DFT results

r²SCAN predicts that Sr2BiIrO6 (space group P21/c) has a maximum integrated spin magnetization within an atomic sphere of 0.79 Bohr magnetons, a mean spin splitting ⟨ΔEs⟩ of the filled bands (topmost 1 eV) of 0.046 eV, an average spin splitting in the lowest 1 eV of unoccupied states of 0.050 eV, a highest degree of spin polarisation of an electric current of 46 % and an E(best non-AM order) − E(best AM order) of 4.9 meV per magnetic atom.
Boltzmann equation in r2SCAN+U gives LiNiMnO4 (space group Imma) (remark: without scattering by spins) a r2SCAN+U Boltzmann-transport phonon thermal conductivity anisotropy factor (highest/lowest direction) at room temperature of 1.44, a smallest principal value of the lattice thermal conductivity tensor at room temperature from the Boltzmann transport equation with r²SCAN+U of 16.45 W m-1 K-1, an orientation-averaged phonon thermal conductivity at room temperature from r²SCAN+U Boltzmann transport calculations of 20.33 W m-1 K-1 and an orientationally averaged lattice contribution to the thermal conductivity for a crystallite size of 20 nm at room temperature (DFT+U, r2SCAN functional) of 6.39 W m-1 K-1.
r²SCAN gives CuMg2AlTe4 (space group I-42m) a modulus of rigidity of 18 GPa and a modulus of elasticity in tension of 48 GPa.
HSE gives TlCuPSe3 (space group P21/c) a theoretical band-gap energy of 2.5 eV.
GGA-PBEsol gives VNi4Si5 (space group P3m1) (lattice fixed to that of VPt4Si5) a theoretical band-gap energy of 0.0 eV.
r2SCAN+rVV10 with HSE06 band edges gives an Al(Zn) center in CdZnTe2 (space group P3m1) (at the chemical potential limit most favorable to the defect) a defect formation energy at mid-gap of 0.13 eV.
r²SCAN gives K3B3O4(OH)4·2H2O (space group Cmc21) an electron Fröhlich coupling constant of 3.97, a polaronic binding energy of a conduction electron of 209 meV, an electron polaron effective mass of 1.5 mₑ, a hole Fröhlich coupling constant of 19.5 and a mean polar LO phonon energy of 50 meV.
r2SCAN+rVV10 gives Cu2CdGeTe2Se2 (space group C2) an average Bader volume per Cu atom of 16.1 Å^3, an average Bader volume per Cd atom of 22.6 Å^3, an average Bader volume per Ge atom of 18.9 Å^3, an average Bader volume per Te atom of 35.6 Å^3 and an average Bader volume per Se atom of 29.1 Å^3.
HISS+SOC gives Pb3S2Se (space group C2/c) an atomic volume of 27 Å^3/atom.
DD-RSH-CAM predicts that La on Sr's site in Sr2MgBiSb (space group Cmc21) (site 4a at 0 0.03 0) has a (+/0) defect level above the top of the valence band of 1.23 eV and a donor ionization energy (+/0) of 0.02 eV.
HSE gives C12H11NO3 (space group P-1) a theoretical Eg (direct) of 4.37 eV and a theoretical band gap including spin-orbit coupling of 4.23 eV.
PET-OMat-S (machine-learned potential) gives HfRuNiSi2 (space group I-4m2) (remark: without LO-TO splitting) a maximum zone-center phonon frequency (no LO-TO splitting) of 515 cm-1.
r²SCAN gives La21Co8Sn7C12 (space group Fm-3m) an average Bader volume per La atom of 24.5 Å^3, an average Bader volume per Co atom of 13.9 Å^3, an average Bader volume per Sn atom of 45.2 Å^3 and an average Bader volume per C atom of 14.4 Å^3.
r2SCAN+DMFT at 600 K gives Sr2FeO3Br (space group P4/nmm) (double counting: following, kelvin: 600) a percentage of magnetic-ion-derived states at the poorer edge of the DMFT gap Eg, reported as 0 if Eg is zero or set by a wide band of 53 %.
r2SCAN+rVV10 gives LaZrSb2 (space group R-3m) a PDOS(EF) of lanthanum 5d orbitals per eV per atom of La of 0.46, a PDOS(EF) of lanthanum 4f orbitals per eV per atom of La of 0.14, a PDOS(EF) of zirconium 4d orbitals per eV per atom of Zr of 1.29, a PDOS(EF) of antimony 5s orbitals per eV per atom of Sb of 0.007 and a PDOS(EF) of antimony 5p orbitals per eV per atom of Sb of 0.12.
r2SCAN+rVV10 gives P21/m In6S7(001) on Pnma MoO3(100) an ideal work of separation (W_sep) of 0.29 J/m2, a d_min (film–substrate) of 2.33 Å and an interface dipole barrier of -1.23 eV.